Simulation summary

## monoclinic Ba2 Ga1 Te4 (space group P2_1/m)
r²SCAN+rVV10 results
energy above hull: 20 meV/atom
cohesive energy: 3.86 eV/atom
states at Fermi level: 0.07 per eV per atom
unenhanced Sommerfeld coefficient: 1.19 mJ/(mol K²)
density: 5.58 g/cm³
formation energy with spin-orbit coupling: -1.353 eV/atom